Simulation summary

Calculations on monoclinic LuHfTaO6 (space group No. 9) with r2SCAN meta-GGA yield a cell volume V of 420.8 Å³, a number of formula units Z of 4 and a volume per atom of 11.69 Å³.
With r2SCAN meta-GGA, we obtain for hexagonal WRe2Os2C (space group No. 187) a cell volume V of 78.66 Å³, a number of atoms in the cell of 6 and a volume per atom of 13.11 Å³.
With DFT (PBE), we obtain for PtCu3 (space group Pm-3m) a cell volume V of 51.88 Å³, a number of atoms in the cell of 4 and a volume per atom of 12.97 Å³.
Calculations on tetragonal Sr2CoH5 (space group No. 107) with DFT-LDA yield a cell volume V (16 atoms) of 191.9 Å³.
With rigid-ion Morse (force field), we obtain for SrSc2TiO6 (space group Imm2) a cell volume V (20 atoms) of 250.5 Å³.
With HSE06 hybrid DFT, we obtain for In2GeS (space group I-42d) a cell volume V of 445.6 Å³ and a number of formula units Z of 4.
Calculations on trigonal Ta2NbSi3C6 (space group No. 156) with optB86b-vdW yield a cell volume V (Z = 1) of 148.2 Å³.
Calculations on cubic PdLiIn2 (space group No. 225) with DFT (PBEsol) yield a cell volume V (16 atoms) of 276.3 Å³.